Calculated properties

Ra2N [P6_3mc, hexagonal]; r2SCAN+rVV10; net magnetic moment 0.00 μB/formula unit
Cu4Mn3ThO12 [Im-3]; r²SCAN (remark: the magnetic order is undecided); net magnetic moment 0.00 μB/formula unit
MgCrO4 [Cmcm]; HSE06+D3; net magnetic moment 0.00 μB/formula unit
Pb2UO5 [Pbca, orthorhombic]; HSE06+D3; net magnetic moment 0.00 μB/formula unit